{"compound": "In2SnSTe2", "space_group": "P3m1", "method": "DFT (PBEsol)", "E_form [eV atom⁻¹]": -0.31}
{"compound": "HfPtCuGa", "space_group": "F-43m", "method": "r2SCAN meta-GGA", "E_form [eV atom⁻¹]": -0.67}
{"compound": "yttrium pyrogermanate (Y2Ge2O7)", "space_group": "P4_32_12", "method": "r2SCAN meta-GGA", "E_form [eV atom⁻¹]": -2.85}
{"compound": "Ba2Pd4InGa3", "space_group": "P-4m2", "method": "r2SCAN meta-GGA", "E_form [eV atom⁻¹]": -0.69}
{"compound": "KAg2SbS4", "space_group": "I-42m", "method": "HSEsol", "E_form [eV atom⁻¹]": -0.46}
{"compound": "KSbSeTe", "space_group": "R3m", "method": "DFT (PBEsol)", "E_form [eV atom⁻¹]": -0.60}
{"compound": "Ta4VRu5", "space_group": "P4/mmm", "method": "r2SCAN meta-GGA", "E_form [eV atom⁻¹]": -0.34}
{"compound": "Sr6Bi2Ga12O27", "space_group": "R3", "method": "r2SCAN meta-GGA", "E_form [eV atom⁻¹]": -2.35}
{"compound": "VCr3SiB4", "space_group": "Imm2", "method": "r2SCAN meta-GGA", "E_form [eV atom⁻¹]": -0.48}
{"compound": "Sr4CuRh2O9", "space_group": "C2", "method": "r2SCAN+U", "E_form [eV atom⁻¹]": -2.14}
{"compound": "BaCuSb", "space_group": "P6_3/mmc", "method": "DFT (PBEsol)", "E_form [eV atom⁻¹]": -0.71}
{"compound": "Ba3Nb2O7", "space_group": "I4/mmm", "method": "r2SCAN meta-GGA", "E_form [eV atom⁻¹]": -3.07}
{"compound": "CrNp8S17", "space_group": "C2/m", "method": "r2SCAN meta-GGA", "E_form [eV atom⁻¹]": -1.84}
{"compound": "BeZnSeTe", "space_group": "Ima2", "method": "r2SCAN+D3(BJ)", "E_form [eV atom⁻¹]": -0.62}
{"compound": "Sc2CrHfS6", "space_group": "R3", "method": "r2SCAN meta-GGA", "E_form [eV atom⁻¹]": -1.76}
{"compound": "Nb6Mn7", "space_group": "R-3m", "method": "PET-OMat-S (machine-learned potential)", "E_form [eV atom⁻¹]": -0.13}